DFT results

[PBE+U] thallium cadmium vanadium fluoride TlCdVF6 (P42nm): unit cell volume (18 atoms) = 305.5 Å³
[DFT-r2SCAN] La2GaAl3 intermetallic (P-6m2): unit cell volume = 151.6 Å³, number of formula units Z = 1, volume per atom = 25.26 Å³
[vdW-DF-cx] selenium monosulfide (C2): unit cell volume = 270.5 Å³, number of formula units Z = 6
[DFT-PBEsol] Ni3Fe4 intermetallic (I4/mmm): unit cell volume = 153.9 Å³, number of atoms in the cell = 14
[PET-MAD-S 1.6 (machine-learned potential)] Ta2NbIr3In3 intermetallic (Amm2): unit cell volume = 309.1 Å³, number of atoms in the cell = 18
[DFT-r2SCAN] rubidium zinc oxide Rb2Zn3O4 (C2/c): unit cell volume (Z = 4) = 555.5 Å³, volume per atom = 15.43 Å³
[HISS+SOC] BaCa2Mg (P4/mmm): unit cell volume = 174.7 Å³, number of atoms in the cell = 4
[DFT-r2SCAN] sodium iron fluoride Na2FeF4 (Pbam): unit cell volume (Z = 2) = 171.2 Å³
[WC] rock-salt strontium selenide: unit cell volume (8 atoms) = 238.1 Å³
[DFT-r2SCAN] barium chromium selenide Ba3Cr2Se6 (R-3c): unit cell volume (hexagonal axes, 66 atoms) = 1786 Å³, volume per atom = 27.06 Å³
[DFT-PBE] niobium phosphide (I41md): unit cell volume (Z = 4) = 128.1 Å³
[PET-MAD-S 1.6 (machine-learned potential)] Al1 As1 O6 Sr2 (Fm-3m): unit cell volume = 429.2 Å³, number of formula units Z = 4
[DFT-r2SCAN] hafnium indium gallium nitride Hf6InGaN (P3m1): unit cell volume = 169.7 Å³, number of formula units Z = 1
[DFT-r2SCAN] sodium platinum rhodium selenide Na2PtRh2Se6 (C2/m): unit cell volume (22 atoms) = 492.4 Å³
[PET-MAD-S 1.6 (machine-learned potential)] Ge4 Pb1 Se2 Te3 (Cm): unit cell volume (Z = 2) = 557.7 Å³
[DFT-PBEsol] strontium aluminum silicide SrAlSi (P63/mmc): unit cell volume = 144.8 Å³, number of formula units Z = 2